{"compound": "CsKSn₂Cl₆", "space_group": "No. 123", "method": "PET-OMat-S+D3(BJ) (machine-learned potential)", "volume of the unit cell (10 atoms) [Å³]": 340.0}
{"compound": "Sc₂AuTl", "space_group": "No. 123", "method": "vdW-DF3-opt1", "unit-cell volume (Z = 1) [Å³]": 82.84}
{"compound": "TiMoPtAl₃", "space_group": "No. 38", "method": "OFR2", "unit cell volume (12 atoms) [Å³]": 178.5, "volume per atom [Å³]": 14.88}
{"compound": "Sn2GeSe3", "space_group": "P3m1", "method": "SOGGA11", "remark": "doubtful", "unit cell volume (Z = 1) [Å³]": 144.0, "volume per atom [Å³]": 23.99}
{"compound": "cubic antiperovskite Sr₃SnO", "method": "optPBE-vdW", "unit cell volume [Å³]": 138.4, "number of formula units Z": 1}
{"compound": "TlSr₂PuBr₈", "space_group": "No. 10", "method": "r2SCAN+U", "unit cell volume (12 atoms) [Å³]": 464.0}
{"compound": "CaZrP", "space_group": "No. 129", "method": "r2SCAN", "cell volume V [Å³]": 132.6, "number of atoms in the cell": 6}
{"compound": "Sn₂SiTeSe₂S", "space_group": "No. 8", "method": "PET-OMat-S (machine-learned potential)", "volume of the unit cell (14 atoms) [Å³]": 454.9}
{"compound": "K3NiF6", "space_group": "P4/m", "method": "r2SCAN+U", "volume of the conventional unit cell [Å³]": 316.4, "number of atoms in the cell": 20}
{"compound": "chalcopyrite zinc germanium diarsenide", "method": "revPBE+D3", "volume of the unit cell (16 atoms) [Å³]": 354.2}
{"compound": "zincblende mercuric sulfide", "method": "r2SCAN+D3(BJ)", "volume of the unit cell (Z = 4) [Å³]": 206.0, "volume per atom [Å³]": 25.75}
{"compound": "BeAg₂SnTe₄", "space_group": "No. 82", "method": "BEEF-vdW", "cell volume [Å³]": 508.7, "number of formula units Z": 2}
{"compound": "Bi₃GaSe₆", "space_group": "No. 5", "method": "r2SCAN+rVV10", "unit cell volume [Å³]": 1145, "number of atoms in the cell": 40}
{"compound": "Sr2Al2O5", "space_group": "C2/m", "method": "HSE06", "unit cell volume (18 atoms) [Å³]": 229.2, "volume per atom [Å³]": 12.74}
{"compound": "Ba₃LaIn₄", "space_group": "No. 123", "method": "r2SCAN", "cell volume (Z = 1) [Å³]": 294.6}
{"compound": "Fe3AgN", "space_group": "Pm-3m", "method": "r2SCAN", "cell volume [Å³]": 58.35, "number of formula units Z": 1}
{"compound": "SrZn2Ge2", "space_group": "I4/mmm", "method": "r2SCAN", "unit cell volume [Å³]": 202.6, "number of atoms in the cell": 10}
{"compound": "Ca2NI", "space_group": "R-3m", "method": "r2SCAN", "volume of the conventional unit cell (hexagonal axes, 12 atoms) [Å³]": 273.2}
{"compound": "Hf₂Sn₃Te₁₀", "space_group": "No. 164", "method": "rev-vdW-DF2", "unit cell volume (15 atoms) [Å³]": 473.2}
{"compound": "Zr₂CoNiBi₂", "space_group": "No. 115", "method": "r2SCAN+rVV10", "conventional cell volume (Z = 1) [Å³]": 118.5}
{"compound": "W₃P₂N", "space_group": "No. 190", "method": "PBEsol", "conventional cell volume (12 atoms) [Å³]": 156.3}
{"compound": "Ca4UO5", "space_group": "I4/m", "method": "r2SCAN+U", "volume of the conventional unit cell (Z = 2) [Å³]": 286.8}
{"compound": "FrAgF5", "space_group": "C2/m", "method": "PET-MAD-S 1.6 (machine-learned potential)", "unit-cell volume (14 atoms) [Å³]": 257.1}
{"compound": "Sc2InS", "space_group": "R-3m", "method": "LDA", "conventional cell volume (hexagonal axes, 12 atoms) [Å³]": 234.8}
{"compound": "ZrNi2Cu3", "space_group": "P6/mmm", "method": "PET-OMat-S (machine-learned potential)", "unit cell volume (Z = 1) [Å³]": 80.50}
{"compound": "Ga₄Se₃S", "space_group": "No. 156", "method": "LDA", "unit cell volume [Å³]": 368.4, "number of atoms in the cell": 16}
{"compound": "C", "space_group": "Fd-3m", "method": "PBEsol", "unit cell volume [Å³]": 44.90, "number of atoms in the cell": 8, "volume per atom [Å³]": 5.612}
{"compound": "ReSTe", "space_group": "No. 216", "method": "PET-OMat-S (machine-learned potential)", "unit cell volume [Å³]": 1045, "number of atoms in the cell": 48, "volume per atom [Å³]": 21.77}
{"compound": "lithium monosilicide (LiSi)", "space_group": "No. 215", "method": "r2SCAN+rVV10", "cell volume [Å³]": 148.6, "number of atoms in the cell": 8}
{"compound": "Ti₄NbC₄", "space_group": "No. 87", "method": "GFN1-xTB (tight binding)", "cell volume V (18 atoms) [Å³]": 185.1, "volume per atom [Å³]": 10.28}
{"compound": "EuAg₂Zn₂", "space_group": "No. 139", "method": "SevenNet-l3i5 (machine-learned potential)", "unit cell volume (Z = 2) [Å³]": 213.9}
{"compound": "A15 niobium stannide", "method": "AM05", "volume of the unit cell [Å³]": 146.4, "number of atoms in the cell": 8}